Formula; Symmetry; Theory; Result
triclinic BiBr₃CdCl₃Rb; P1; PBEsol; cell volume V (9 atoms) 316.6 Å³
trigonal AlGaNP; P3m1; PBE; "cell volume V (4 atoms) 61.86 Å³; volume per atom 15.46 Å³"
monoclinic CaHfSe₆Y₂; C2/c; r2SCAN; "cell volume V 1144 Å³; number of formula units Z 4"
orthorhombic NbNi₃; Pmmn; r2SCAN; cell volume V (8 atoms) 96.24 Å³